{"compound": "Au2FeRh", "space_group": "P4mm", "method": "r2SCAN+SOC", "magnetocrystalline anisotropy constant [MJ/m³]": -1.02, "magnetocrystalline energy [meV per magnetic atom]": -0.40, "magnetic polarization J (spin only) [T]": 0.77}
{"compound": "Co8Fe3Ga4Hf", "space_group": "R-3m", "method": "r2SCAN+SOC", "magnetocrystalline anisotropy constant [MJ/m³]": 0.20, "magnetocrystalline energy [meV per magnetic atom]": 0.022, "magnetocrystalline anisotropy field μ₀H_A [T]": 0.50, "κ (magnetic hardness)": 0.50, "BH_max limit [kJ/m³]": 204, "magnetic polarization J (spin only) [T]": 1.01}
{"compound": "Ni5Pt2Rh5", "space_group": "C2/m", "method": "r2SCAN+SOC", "magnetocrystalline anisotropy constant [MJ/m³]": 1.80, "magnetocrystalline energy [meV per magnetic atom]": 0.17, "magnetocrystalline anisotropy field μ₀H_A [T]": 6.2, "κ (magnetic hardness)": 2.06, "BH_max limit [kJ/m³]": 106, "magnetic polarization J (spin only) [T]": 0.73}
{"compound": "CuMnTe3Y", "space_group": "Cmcm", "method": "r2SCAN+SOC", "magnetocrystalline anisotropy constant [MJ/m³]": 0.43, "magnetocrystalline energy [meV per magnetic atom]": 0.46}